First-principles data

We ran hybrid DFT (HSE06) on the P(S) defect in zinc-blende BeS [F4̄3m] and found that its ε(1+/0) − Ev is 0.44 eV, its Ec − ε(1+/0) is 3.65 eV, its ε(0/1−) − Ev is 1.39 eV and its Ec − ε(0/1−) is 2.70 eV.